Computed values

r2SCAN+rVV10 run on Fm-3m ZrC(100) on I41md NbP(001), fit 2 finished: shortest distance across = 2.26 Å
vdW-DF3-opt2 run on orthorhombic WSnO4, +1% biaxial strain in the (001) plane finished: theoretical band gap = 1.73 eV; vs measured: unstrained WSnO4 (α (orthorhombic), Pnna): band gap = 1.7 eV (indirect, approximate)
r2SCAN+rVV10 run on LaAuSb2 (I4/mmm, No. 139) finished: plasma frequency = 4.44 eV, rms Fermi velocity = 9.40 ×10⁵ m/s, resistivity times mean free path = 26.1 ×10⁻¹⁶ Ω m², lowest plasma frequency = 1.42 eV, highest plasma frequency = 5.34 eV, resistivity times mean free path along best axis = 18.4 ×10⁻¹⁶ Ω m²
HSE06 hybrid DFT run on Sr3La3Al3Ti2ReO18 (Cm) finished: density = 6.45 g/cm³, energy above competing phases = 28 meV/atom
r2SCAN meta-GGA run on La3CuPbS7 (P6_3, No. 173) finished: hole mass (harmonic mean over directions) = 1.327 m_e
r2SCAN+rVV10 with HSE06 band edges run on Re(0001) on Al2O3(0001) (corundum structure) finished: electron barrier = 5.37 eV
HSE06 hybrid DFT run on Sr2PdAl2Ga (P-6m2) finished: density of states within about 0.4 eV of the Fermi level = 0.543 states/eV per atom, shear modulus (Hill average) = 22.22 GPa, Young's modulus (Hill average) = 57.38 GPa, elastic constant C11 = 93.75 GPa, elastic constant C12 = 42.31 GPa, elastic constant C13 = 35.27 GPa
r2SCAN meta-GGA run on Fr3PtO4 (I4/mmm, No. 139) finished: distance to the next valence band of its spin = 0.15 eV
HLE16 run on Al4P3As (I-42m, No. 121), +2.4% uniaxial strain along [001] finished: theoretical smallest direct gap = 2.837 eV
HSE06 hybrid DFT run on Fr2LiPd3F12 (R-3m, No. 166) finished: sizes of the largest moments within atomic spheres (Pd) = 0.62 μB, sizes of the largest moments within atomic spheres (F) = 0.11 μB
r2SCAN+U run on CoO2 (Pnnm) finished: net moment = 0.33 μB/atom
r2SCAN+rVV10 run on C17H14ClFN2O (P-1, No. 2) finished: field gradient Vzz (O) = -14.9 ×10²¹ V/m², field gradient's asymmetry (O) = 0.23, quadrupole coupling size (O) = 9.22 MHz, highest NQR line (O) = 2.74 MHz, field gradient Vzz (Cl) = 34.1 ×10²¹ V/m², field gradient's asymmetry (Cl) = 0.12
r2SCAN+rVV10 shifted to the HSE06 gap run on Tl2BrCl (Fm-3m, No. 225) finished: refractive index at long wavelengths = 2.35, electronic permittivity = 5.52, refractive index at 589 nm = 2.50, onset of direct absorption at 1 per μm = 2.55 eV, theoretical onset above band gap = 0.03 eV, onset of direct absorption at 10 per μm = 3.76 eV
r2SCAN+rVV10 run on NaH6TeO6F (R3, No. 146) finished: exfoliation energy without relaxing the layer = 149.2 meV/Å², layer spacing in the crystal = 4.47 Å, shortest contact between layers = 1.48 Å
r2SCAN meta-GGA run on filled skutterudite PrFe4As12 (remark: metallic, and in good metals electrons carry most of the heat) finished: bulk over shear modulus = 1.30, longitudinal sound speed = 5.84 km/s, transverse sound speed = 3.60 km/s, mean sound speed = 3.98 km/s, Debye temperature = 462 K, minimum lattice thermal conductivity = 1.1 W/(m K); vs measured: Debye temperature = 356 K (filled skutterudite, single crystal, calorimetric)
GGA-PBEsol run on ZnMn2TiO6 (R3, No. 146) finished: density = 5.360 g/cm³, mean distance to the nearest neighbour = 1.906 Å, lattice constant a = 4.978 Å, lattice constant c = 13.82 Å, mean distance from the Zn site to its 6 nearest neighbours = 2.137 Å
r2SCAN meta-GGA run on Mg2MnAl3S8 (R-3m), at 300 K (remark: metallic, and in good metals electrons carry most of the heat; the lattice part leaves out scattering by electrons, so may be too high) finished: lattice thermal conductivity = 6.1 W/(m K), isotopically pure lattice thermal conductivity = 6.1 W/(m K), lattice thermal conductivity in 100 nm grains = 4.0 W/(m K), lattice thermal diffusivity = 3.2 mm²/s, isochoric heat capacity = 1.91 MJ/(m³ K), heat capacity weighted anharmonic linewidth percent of frequency = 2.0
HSE06 hybrid DFT run on HZO (Pc, No. 7) finished: theoretical least direct gap = 5.94 eV
r2SCAN+U run on LiMnF5 (Pmmn, No. 59) finished: distance to the next valence band of its spin = 0.00 eV
r2SCAN meta-GGA run on LaTmS3 (P2_1/m, No. 11) (remark: 4f levels left out) finished: energy above hull = 6 meV/atom, density = 5.74 g/cm³
PET-OMAD-S (machine-learned potential) run on Sc2ZrPd (P4/mmm, No. 123), +1% biaxial strain in the (001) plane finished: volume = 20.1 Å³/atom
r2SCAN+rVV10 run on Ta4Ni3S16 (C2/m, No. 12) finished: theoretical layer band gap = 0.00 eV
r2SCAN meta-GGA run on Th2Au (I4/mcm), (110) surface, ending in half a plane of Th over 2 Au finished: work function = 3.50 eV
r2SCAN meta-GGA run on ScZrNi2Sn2 (R3m, No. 160) finished: absorption of a small sphere in water (400 to 700 nm) = 8.6 μm²/μm³, absorption of a small sphere in water (700 to 1350 nm) = 3.0 μm²/μm³